{"formula": "CaAg2PbSSe3", "sg": "P1", "case": "at 2 GPa", "xc": "PET-MAD-S 1.6 (machine-learned potential)", "volume per atom [Å³ per atom]": 24.4}